When Fe₂TaTe₃ (P2₁/m) (600 K) is calculated with r²SCAN+rVV10, the 3rd-order/2nd-order force ratio in percent for thermal displacements with classical statistics is 27, the percent 4-phonon contribution to τ⁻¹ of heat-carrying phonons is 9 and the off-diagonal contribution to lattice thermal conductivity in percent is 8. We ran r2SCAN on Ni₂IrSe₄ (Imma) and found that its saturation magnetisation μ_0M_s is 0.011 T and its spin polarization at the Fermi level is -5 %. We ran HSE06 on Mn₄ZnAl (Cmmm) and found that its lowest zone-center optical phonon frequency (negative if imaginary) is 187.0 cm⁻¹. We ran r²SCAN with HSE06 band edges on the point defect Mg_{Ga} in corundum-type Ga₂O₃ and found that its free-to-bound emission linewidth at room temperature (electron capture in charge state 0) is 0.68 eV. When ordered K₀.₅Na₀.₅LiSO₄ (P2₁2₁2₁) is calculated with r²SCAN shifted to the HSE06 gap, the refractive index at 589 nm for light polarized along a is 1.53, the refractive index along the b axis at 589 nm is 1.52 and the c-axis refractive index at 589 nm is 1.52. When MgAu₂In (Pmmn) is calculated with r2SCAN, the Fermi-level DOS including spin-orbit effects is 0.27 per eV per atom. We ran r2SCAN on MgCu₄Al₃ (P4/mmm) and found that its copper 3d density of states at the Fermi energy per eV per copper atom is 0.055 and its aluminum 3p density of states at the Fermi energy per eV per aluminum atom is 0.21. When hole carriers in ordered CaSe₀.₇₅S₀.₂₅ (P4/mmm) is calculated with r²SCAN+SOC, the maximum power factor per unit relaxation time (PF/τ) at room temperature is 5.6 ×10¹⁰ W/(m K² s), the maximum power factor per unit relaxation time (PF/τ) at 600 K is 14 ×10¹⁰ W/(m K² s) and the maximum power factor per unit relaxation time (PF/τ) at 900 K is 23 ×10¹⁰ W/(m K² s).